According to DFT-r2SCAN, Cs4HfO4 (C2/m, monoclinic) has an average Hf-site bond length (4 nearest neighbors) of 2.013 Å.